{"formula": "Ba2CuNpS5", "sg": "Cmc21", "xc": "r2SCAN+rVV10", "mean Bader basin volume (Ba) [Å³]": 25.8, "mean Bader basin volume (Cu) [Å³]": 13.4, "mean Bader basin volume (Np) [Å³]": 18.6, "mean Bader basin volume (S) [Å³]": 28.8}
{"formula": "Na3Mg(CO3)(PO4)", "sg": "P21/m", "xc": "DFT-r2SCAN", "mean Bader basin volume (Na) [Å³]": 8.4, "mean Bader basin volume (Mg) [Å³]": 4.8, "mean Bader basin volume (C) [Å³]": 3.5, "mean Bader basin volume (P) [Å³]": 2.8, "mean Bader basin volume (O) [Å³]": 16.1}